At the r2SCAN level, Cs2ThUO6 (space group Fm-3m) shows a magnetic moment of 0.00 μB/formula unit.
At the r2SCAN level, ZrPd3 (space group Pm-3m, No. 221) shows a total magnetic moment of 0.00 μB per formula unit.